{"formula": "Cu3AsSe4", "sg": "P-43m, cubic", "xc": "vdW-DF-C09", "unit cell volume [Å³]": 173.5, "number of formula units Z": 1}
{"formula": "NaAlSiTeSe2S", "sg": "P1", "xc": "r2SCAN+rVV10", "unit cell volume [Å³]": 190.1, "number of atoms in the cell": 7}
{"formula": "K3SiF7", "sg": "R-3, rhombohedral", "xc": "PBE", "unit cell volume (hexagonal axes) [Å³]": 551.4, "number of atoms in the cell": 33, "volume per atom [Å³]": 16.71}
{"formula": "HfTa2C3", "sg": "C2/m, monoclinic", "xc": "r²SCAN", "unit cell volume [Å³]": 138.3, "number of atoms in the cell": 12}
{"formula": "Li2HgI4", "sg": "I-4, tetragonal", "xc": "PBEsol", "unit cell volume [Å³]": 493.5, "number of formula units Z": 2}
{"formula": "Ba2Cu2PaS5", "sg": "C2/m", "xc": "r²SCAN", "unit cell volume (Z = 2) [Å³]": 467.2}
{"formula": "TlAlPAs", "sg": "P3m1, trigonal", "xc": "PBEsol", "unit cell volume [Å³]": 198.8, "number of atoms in the cell": 8, "volume per atom [Å³]": 24.85}
{"formula": "C15 ZrMo2", "sg": "Fd-3m", "xc": "PET-OMat (a learned potential that was trained on PBE), at its own relaxed structure and not DFT's", "unit cell volume [Å³]": 441.4, "number of formula units Z": 8, "volume per atom [Å³]": 18.39}
{"formula": "Si3GeC4", "sg": "Amm2, orthorhombic", "xc": "PET-OMat-S (machine-learned potential)", "unit cell volume [Å³]": 182.2, "number of formula units Z": 2}
{"formula": "LaYGeMoO8", "sg": "I-4", "xc": "HSE06", "unit cell volume [Å³]": 305.8, "number of atoms in the cell": 24}
{"formula": "In2GaAl3P6", "sg": "Cm, monoclinic", "xc": "PBE", "unit cell volume [Å³]": 541.5, "number of formula units Z": 2}
{"formula": "HfPS", "sg": "P4/nmm, tetragonal", "xc": "r²SCAN", "unit cell volume (6 atoms) [Å³]": 99.76}